Computed values

## cubic zirconium tungstate (P2<sub>1</sub>3, No. 198), silicon interstitial (Si<sub>i</sub>)
r²SCAN, against HSE06's band edges results
defect's donor level, below the conduction-band bottom: 0.80 eV
defect's acceptor level, above the valence-band top: 4.54 eV
defect's deepest level, from the nearer band edge: 2.18 eV

## zincblende indium monoantimonide, arsenic interstitial (As<sub>i</sub>)
a hydrogen-like model (on r²SCAN's band mass) results
remark: a hydrogen-like estimate
defect's donor level, below the conduction-band bottom: 0.00 eV
defect's deepest level, from the nearer band edge: 0.00 eV

## zircon scandium orthovanadate, scandium-site magnesium (Mg<sub>Sc</sub>)
r²SCAN, against HSE06's band edges results
defect's donor level, below the conduction-band bottom: 3.26 eV
dopant acceptor level above the valence-band top: 0.90 eV
defect's deepest level, from the nearer band edge: 0.90 eV

## As4 Be2 Si1 Sn1 (I-4, No. 82), tin-site antimony (Sb<sub>Sn</sub>)
r²SCAN, against HSE06's band edges results
defect's donor level, below the conduction-band bottom: 0.17 eV
defect's deepest level, from the nearer band edge: 0.17 eV

## cubic SrTiO3 (Pm-3m), Bi on Ti's site
r²SCAN, against HSE06's band edges results
defect's donor level, below the conduction-band bottom: 1.00 eV
defect's acceptor level, above the valence-band top: 2.33 eV
defect's deepest level, from the nearer band edge: 1.00 eV

## zinc silicon nitride (P-42c, No. 112), chlorine interstitial (Cl<sub>i</sub>)
r²SCAN, against HSE06's band edges results
defect's donor level, below the conduction-band bottom: 1.47 eV
defect's acceptor level, above the valence-band top: 2.68 eV
defect's deepest level, from the nearer band edge: 1.47 eV

## La1 P7 (P2<sub>1</sub>/c, No. 14), lanthanum-site strontium (Sr<sub>La</sub>)
r²SCAN, against HSE06's band edges results
defect's donor level, below the conduction-band bottom: 1.21 eV
defect's acceptor level, above the valence-band top: 0.23 eV
defect's deepest level, from the nearer band edge: 0.23 eV

## wolframite InTaO4 (P2/c), interstitial Na
r²SCAN, against HSE06's band edges results
defect's donor level, below the conduction-band bottom: 0.59 eV
defect's deepest level, from the nearer band edge: 0.59 eV

## BSe (R3m), interstitial H
r²SCAN+rVV10, against HSE06's band edges results
defect's donor level, below the conduction-band bottom: 1.54 eV
defect's acceptor level, above the valence-band top: 1.11 eV
defect's deepest level, from the nearer band edge: 1.11 eV
formation energy of interstitial H⁺ at the valence-band top: 1.28 eV

## Ca3 O7 Ti2 (Cmc2<sub>1</sub>, No. 36), titanium-site iron (Fe<sub>Ti</sub>)
r²SCAN, against HSE06's band edges results
defect's donor level, below the conduction-band bottom: 2.18 eV
defect's acceptor level, above the valence-band top: 2.00 eV
defect's deepest level, from the nearer band edge: 2.00 eV